Computed values

a PbSe(100)/SnO(001) junction was studied in r2SCAN+rVV10, where its work of separation equals 0.327 J/m², its shortest distance across equals 3.53 Å and its interface dipole equals 0.157 eV. Within DFT-PBEsol, PbCo₃Ca₂ [R3̄m] is found to have a magnetic moment of 0.55 μB per atom. Within r2SCAN+rVV10 shifted to the HSE06 gap, BaAs [P6̄m2] is found to have a refractive index at long wavelengths of 2.80, an electronic permittivity of 7.81, a refractive index at 589 nm of 3.12, a birefringence at long wavelengths of 0.694, a birefringence at 589 nm of 0.802 and an onset of direct absorption at 1 per μm of 1.47 eV. Within r2SCAN+rVV10, Ag₂CsPS₄ [I222] is found to have an electron effective mass of 0.43 electron masses. Within DFT (r2SCAN), the (02-21) surface of CaTa2SbO3N3 [R3] is found to have a surface energy of 0.92 J/m². FeAs₄ [C2/m] was studied in r2SCAN + SOC (remark: The undoped crystal's own electrons and holes change the coefficient by 10 μV/K or more up to 10¹⁸ per cm³ at 300 K, up to 10¹⁹ at 600 K and up to 10²⁰ at 900 K, and the second set's often at heavier doping and lower temperature too. Those values hang on the gap, and on giving electrons and holes the same relaxation time. r2SCAN usually makes a gap too narrow. HSE06 gives these bands a gap of 0.66 eV), where its undoped conductivity over relaxation time (third, 300 K) equals 0.0073 ×10¹⁸ per Ω m s, its undoped conductivity over relaxation time (third, 600 K) equals 0.20 ×10¹⁸ per Ω m s and its undoped conductivity over relaxation time (third, 900 K) equals 1.0 ×10¹⁸ per Ω m s. PbSr₂BaS₄ [Imma] was studied in r2SCAN+rVV10, where its mean Bader basin volume (Ba) equals 26.1 Å³, its mean Bader basin volume (Sr) equals 19.1 Å³, its mean Bader basin volume (Pb) equals 26.2 Å³ and its mean Bader basin volume (S) equals 34.1 Å³. LaMg4Ir [Pmma] was studied in DFT (r2SCAN), where its interband ε2 (0.5 eV) equals 76, its interband ε2 (0.75 eV) equals 53, its interband ε2 (1 eV) equals 38, its interband ε2 (1.25 eV) equals 31, its interband ε2 (1.5 eV) equals 22 and its interband ε2 (2 eV) equals 13. Within DFT (r2SCAN), BiZr₂Sb [R3m] (uniaxially strained by -2.25% along [0001]) is found to have a density of states within about 0.2 eV of the Fermi level of 0.282 states/eV per atom, a mean Fermi velocity of 2.933 10⁵ m/s, an energy relative to the unstrained cell of 3.008 meV/atom and a uniaxial stress, positive in tension of -1.656 GPa. TaTiO₄ [Pnc2] was studied in DFT-PBEsol, where its density of states within about 0.4 eV of the Fermi level equals 0.553 states/eV per atom, its spin polarisation near the Fermi level equals 54.23 % and its largest spin moment on one atom equals 0.634 μB. Within hybrid DFT (HSE06), W₂PoO₈ [Fd3̄m] is found to have a calculated least direct gap of 5.07 eV and a calculated band gap with spin-orbit coupling of 3.89 eV. wurtsalt ZrZnN₂ was studied in DFT (r2SCAN), where its volume equals 12.3 Å³ per atom.